First-principles data

KLaTc2O6 (R32, no. 155); DFT-r2SCAN; magnetic moment per formula unit: 0.00 μB
TbMo6S8 (R-3); DFT-r2SCAN (remark: 4f moments left out); magnetic moment per formula unit: 0.00 μB
PdH2TeO6 (P1, no. 1); r2SCAN+rVV10; magnetic moment per formula unit: 0.00 μB
Cd13Br24 (P-3); r2SCAN+rVV10; magnetic moment per formula unit: 0.00 μB
WCuSi (P2/c, no. 13); DFT-r2SCAN; magnetic moment per formula unit: 0.00 μB
AgCuO2 (C2/m, no. 12); DFT-PBE; magnetic moment per formula unit: 0.00 μB
MnFe3(PO4)4 (Pc, no. 7); r2SCAN+U; magnetic moment per formula unit: 0.00 μB
L21 Ni2HfGa; DFT-r2SCAN; magnetic moment per formula unit: 0.00 μB